Calculated properties

Calculations on hydrogen at an interstitial site (H_{i}) in MgS (magnesium sulfide) in R3m, #160 with HSE yield a (+1/-1) transition level above the valence band of 2.50 eV and a (+1/-1) transition level below the conduction band of 2.03 eV.
Calculations on a chromium substitutional on aluminum (CrAl) in a-O0.625Al0.25Si0.125 (mean across sites) with HSE (remark: this method failed its lab check; a learned potential made the glass; HSE06 spreads holes too much in silica) yield a (+2/+1) double donor level above the valence band of 0.24 eV, a (+2/+1) double donor level below the conduction band of 5.50 eV, a (+1/0) donor level above the valence band of 1.62 eV, a (+1/0) donor level below the conduction band of 4.12 eV, a (0/-1) acceptor level above the valence band of 3.81 eV and a (0/-1) acceptor level below the conduction band of 1.93 eV.
With DD-RSH-CAM, we obtain for a lanthanum antisite on the indium site (LaIn) in LaInS3 (lanthanum indium sulfide) in Pnma, #62 a (+2/+1) double donor level above the valence band of 0.29 eV, a (+2/+1) double donor level below the conduction band of 1.67 eV, a (+1/0) donor level above the valence band of 0.33 eV and a (+1/0) donor level below the conduction band of 1.63 eV.
Calculations on a germanium substitutional on arsenic (GeAs) in InAsS3 in Pnma, #62 with r2SCAN+rVV10 with HSE06 band edges (remark: further charges may be stable) yield a (+1/-1) transition level above the valence band of 0.73 eV and a (+1/-1) transition level below the conduction band of 0.92 eV.
With r²SCAN, we obtain for a boron substitutional on germanium (BGe) in hexagonal germanium dioxide (remark: the host may rearrange around B_Ge(+1)) a (+1/0) donor level above the valence band of 0.01 eV.
With r2SCAN with HSE06 band edges, we obtain for a lithium substitutional on zinc (LiZn) in ordered Mg0.25Zn0.75Se in P-43m, #215 (remark: further charges may be stable) a (0/-1) acceptor level above the valence band of 0.40 eV and a (0/-1) acceptor level below the conduction band of 2.24 eV.
Calculations on a dysprosium substitutional on rubidium (DyRb) in Rb2SbB3O8 in P21/c, #14 (at (0.21, 0.1, 0.42) on a 4e lattice site) with r2SCAN with HSE06 band edges (remark: further charges may be stable; 4f levels left out) yield a (+2/0) transition level above the valence band of 2.88 eV and a (+2/0) transition level below the conduction band of 2.79 eV.
Calculations on interstitial O in BiO(IO3) in Pca21 with r2SCAN+rVV10 with HSE06 band edges yield a (+2/+1) double donor level above the valence band of 0.83 eV, a (+2/+1) double donor level below the conduction band of 2.71 eV, a (+1/0) donor level above the valence band of 1.13 eV, a (+1/0) donor level below the conduction band of 2.41 eV, a (0/-2) transition level above the valence band of 1.67 eV and a (0/-2) transition level below the conduction band of 1.88 eV.